First-principles data

a GaS/MoS$_{2}$ heterobilayer was studied in HSE06 with r²SCAN's spin-orbit shift, where its computed energy gap of the bottom layer equals 2.07 eV and its computed energy gap of the top layer equals 3.30 eV.
Within HSE06 with r²SCAN's spin-orbit shift, a HfS$_{2}$/PdS$_{2}$ heterobilayer is found to have a computed energy gap of the bottom layer of 2.21 eV and a computed energy gap of the top layer of 2.01 eV.
Within HSE06 with r²SCAN's spin-orbit shift, a PbFI/In2Se3-down heterobilayer is found to have a computed energy gap of the bottom layer of 1.504 eV and a computed energy gap of the top layer of 2.774 eV.
Ca(OH)2 on GeSe was studied in HSE06 with r²SCAN's spin-orbit shift, where its computed energy gap of the bottom layer equals 1.82 eV and its computed energy gap of the top layer equals 5.13 eV.
a SbI$_{3}$/HfSSe heterobilayer was studied in HSE06 with r²SCAN's spin-orbit shift, where its computed energy gap of the bottom layer equals 1.41 eV and its computed energy gap of the top layer equals 2.42 eV.
a PbBi$_{2}$Te$_{4}$/SnSe$_{2}$ heterobilayer was studied in HSE06 with r²SCAN's spin-orbit shift, where its computed energy gap of the bottom layer equals 1.45 eV.
Within HSE06 with r²SCAN's spin-orbit shift, WSSe on Mo0.75W0.25Te2 is found to have a computed energy gap of the bottom layer of 1.328 eV and a computed energy gap of the top layer of 1.904 eV.